Simulation summary

Gd2PdSi3 [P6/mmm]
functional: DFT (r2SCAN)
absorption cross section per particle volume (C_abs/V) for a small sphere immersed in water, 400 to 700 nm: 13 μm²/μm³
absorption cross section per particle volume (C_abs/V) for a small sphere immersed in water, 700 to 1350 nm: 5.7 μm²/μm³

MnVS4 [P2/m]
functional: r2SCAN+rVV10
absorption cross section per particle volume (C_abs/V) for a small sphere immersed in water, 400 to 700 nm: 13 μm²/μm³
absorption cross section per particle volume (C_abs/V) for a small sphere immersed in water, 700 to 1350 nm: 5.8 μm²/μm³

Mg4RhAg3 [P4/mmm]
functional: DFT (r2SCAN)
absorption cross section per particle volume (C_abs/V) for a small sphere immersed in water, 400 to 700 nm: 19 μm²/μm³
absorption cross section per particle volume (C_abs/V) for a small sphere immersed in water, 700 to 1350 nm: 2.8 μm²/μm³

ScRuPtAl [F-43m]
functional: DFT (r2SCAN)
absorption cross section per particle volume (C_abs/V) for a small sphere immersed in water, 400 to 700 nm: 15 μm²/μm³
absorption cross section per particle volume (C_abs/V) for a small sphere immersed in water, 700 to 1350 nm: 4.7 μm²/μm³

Ca2Co3Ir2B4 [Fmmm]
functional: DFT (r2SCAN)
absorption cross section per particle volume (C_abs/V) for a small sphere immersed in water, 400 to 700 nm: 18 μm²/μm³
absorption cross section per particle volume (C_abs/V) for a small sphere immersed in water, 700 to 1350 nm: 4.7 μm²/μm³

SrNiIrAs2 [I-4m2]
functional: DFT (r2SCAN)
absorption cross section per particle volume (C_abs/V) for a small sphere immersed in water, 400 to 700 nm: 22 μm²/μm³
absorption cross section per particle volume (C_abs/V) for a small sphere immersed in water, 700 to 1350 nm: 9.0 μm²/μm³

Mg4PtAu [P4/mmm]
functional: DFT (r2SCAN)
absorption cross section per particle volume (C_abs/V) for a small sphere immersed in water, 400 to 700 nm: 17 μm²/μm³
absorption cross section per particle volume (C_abs/V) for a small sphere immersed in water, 700 to 1350 nm: 3.6 μm²/μm³

CaZnIn3 [I4mm]
functional: DFT (r2SCAN)
absorption cross section per particle volume (C_abs/V) for a small sphere immersed in water, 400 to 700 nm: 9.2 μm²/μm³
absorption cross section per particle volume (C_abs/V) for a small sphere immersed in water, 700 to 1350 nm: 4.1 μm²/μm³

ScMnCoP2 [I-4m2]
functional: DFT (r2SCAN)
absorption cross section per particle volume (C_abs/V) for a small sphere immersed in water, 400 to 700 nm: 14 μm²/μm³
absorption cross section per particle volume (C_abs/V) for a small sphere immersed in water, 700 to 1350 nm: 7.1 μm²/μm³

FeNiAl2 [Fm-3m]
functional: DFT (r2SCAN)
absorption cross section per particle volume (C_abs/V) for a small sphere immersed in water, 400 to 700 nm: 22 μm²/μm³
absorption cross section per particle volume (C_abs/V) for a small sphere immersed in water, 700 to 1350 nm: 4.6 μm²/μm³

Sc2ReSi2 [P4/mbm]
functional: DFT (r2SCAN)
absorption cross section per particle volume (C_abs/V) for a small sphere immersed in water, 400 to 700 nm: 14 μm²/μm³
absorption cross section per particle volume (C_abs/V) for a small sphere immersed in water, 700 to 1350 nm: 5.0 μm²/μm³

Rh5Ir7 [C2/m]
functional: DFT (r2SCAN)
absorption cross section per particle volume (C_abs/V) for a small sphere immersed in water, 400 to 700 nm: 6.9 μm²/μm³
absorption cross section per particle volume (C_abs/V) for a small sphere immersed in water, 700 to 1350 nm: 1.6 μm²/μm³

NbPd5Zn4 [P4/mmm]
functional: DFT (r2SCAN)
absorption cross section per particle volume (C_abs/V) for a small sphere immersed in water, 400 to 700 nm: 20 μm²/μm³
absorption cross section per particle volume (C_abs/V) for a small sphere immersed in water, 700 to 1350 nm: 4.4 μm²/μm³

ordered Ba0.5Ca0.5AuSn [P-3m1]
functional: DFT (r2SCAN)
absorption cross section per particle volume (C_abs/V) for a small sphere immersed in water, 400 to 700 nm: 17 μm²/μm³
absorption cross section per particle volume (C_abs/V) for a small sphere immersed in water, 700 to 1350 nm: 6.8 μm²/μm³

La2MgIrO6 [R-3]
functional: DFT (r2SCAN)
absorption cross section per particle volume (C_abs/V) for a small sphere immersed in water, 400 to 700 nm: 2.3 μm²/μm³
absorption cross section per particle volume (C_abs/V) for a small sphere immersed in water, 700 to 1350 nm: 0.23 μm²/μm³

Sc2AsSe [R-3m]
functional: DFT (r2SCAN)
absorption cross section per particle volume (C_abs/V) for a small sphere immersed in water, 400 to 700 nm: 12 μm²/μm³
absorption cross section per particle volume (C_abs/V) for a small sphere immersed in water, 700 to 1350 nm: 17 μm²/μm³